DFT results

Formula, Symmetry, Case, Method, Remark, Result, experiment
In2TeSe, R3m, -, PBE+D3(BJ), -, bulk modulus 25 GPa, -
triclinic BaMn2SbO6, P1, -, r2SCAN, -, density 6.14 g/cm³; energy above competing phases 147 meV/atom; cohesive energy 4.86 eV/atom, -
"(Mg, Ag)-codoped CuAlO2 (10^20.7 and 10^17.4 cm⁻³, respectively) grown at 700 °C and a hydrogen partial pressure of 10^−0.5 bar with anion share 0.6 and copper share 1", -, -, VASP (PBEsol), "hydrogen from H2 or its compound with the anion, whichever gives it the lower chemical potential", log10 of the holes per cm³ 18.90; acceptor level 0.541 eV; log10 of the compensating charge per cm³ 12.35; supersaturation -0.494 eV, -
C, Fd-3m, +0.8% uniaxial strain along [001], PBE+D4, -, "hole mass (harmonic mean over directions) 0.343 m_e; energy relative to the unstrained cell 1.181 meV/atom; uniaxial stress, positive in tension 8.327 GPa", "C (diamond, Fd-3m): hole mass 1.1 m_e (single crystal, effective mass from Hall data, natural p-type, Hall measurements)"
Na7Pd4As, P3m1, no spin, r2SCAN, -, density 3.68 g/cm³; cohesive energy 2.43 eV/atom; states at Fermi level 0.506 per eV per atom, -
monoclinic cesium rubidium cobalt hydride CsRbCoH5, P21/m, -, r2SCAN, -, density 3.42 g/cm³; energy above competing phases 44 meV/atom; cohesive energy 2.43 eV/atom, -
tetragonal intermetallic Li2In3, P4/m, -, PBEsol, -, net magnetic moment 0.00 μB/atom, -
Bi2S3, R-3m, -, r2SCAN+rVV10, -, "lowest optical vibration at Γ 41 cm⁻¹; highest vibration at Γ, with the longitudinal shift 269 cm⁻¹; mean frequency of the polar vibrations 107 cm⁻¹", -
PbO, Pmn21, -, optB86b-vdW, -, net magnetic moment 0.00 μB/atom, -
hexagonal hafnium iridium germanide HfIrGe, P-62m, -, PBEsol, -, volume 16.1 Å³/atom, -
MgAgBi, F-43m, -, r2SCAN+rVV10, -, theoretical band gap 0.00 eV, -
hexagonal barium molybdenum sulfide BaMo3S3, P63/m, -, r2SCAN, -, theoretical band gap 0.00 eV, -